With r2SCAN meta-GGA, we obtain for Co3Ge4 (cobalt germanide) (space group No. 62) a Co 3d electron count per atom (filled states) of 8.0, a band center ε_3d − EF of occupied Co states of -1.88 eV, a Ge 4s electron count per atom (filled states) of 1.4, a band center ε_4s − EF of occupied Ge states of -9.22 eV, a Ge 4p electron count per atom (filled states) of 2.8 and a band center ε_4p − EF of occupied Ge states of -4.41 eV.
With r2SCAN meta-GGA, we obtain for the Hf-Ir-In compound Hf5Ir2In4 (space group No. 55) a Hf 5d electron count per atom (filled states) of 3.0, a band center ε_5d − EF of occupied Hf states of -2.66 eV, an Ir 5d electron count per atom (filled states) of 7.9, a band center ε_5d − EF of occupied Ir states of -3.56 eV, an In 5s electron count per atom (filled states) of 1.1 and a band center ε_5s − EF of occupied In states of -6.64 eV.
With r²SCAN+rVV10, we obtain for NaTl2InI6 (space group R3) a Tl 6s electron count per atom (filled states) of 2.0, a centroid of the occupied Tl 6s PDOS (E_VBM = 0) of -3.82 eV, a Tl 6p electron count per atom (filled states) of 0.9, an In 5s electron count per atom (filled states) of 1.0, a centroid of the occupied In 5s PDOS (E_VBM = 0) of -5.69 eV and an In 5p electron count per atom (filled states) of 1.7.
With r2SCAN meta-GGA, we obtain for NdRe4Si2 (neodymium rhenium silicide) (space group No. 58) a Nd 5d electron count per atom (filled states) of 2.3, a band center ε_5d − EF of occupied Nd states of -2.56 eV, a Re 5d electron count per atom (filled states) of 6.0, a band center ε_5d − EF of occupied Re states of -2.91 eV, a Si 3p electron count per atom (filled states) of 2.9 and a band center ε_3p − EF of occupied Si states of -3.63 eV.